First-principles data

r²SCAN run on Zr5Ge0.75Ga2.25 (space group P63/mcm, #193), chemically disordered alloy finished: mixing energy = -10.2 meV per atom, regular solution parameter Ω = -0.144 eV per shared site, net spin magnetic moment per atom = 0.05 μB/atom, mass density = 6.84 g/cm3, relative excess volume V^E/V_Vegard = -0.2 %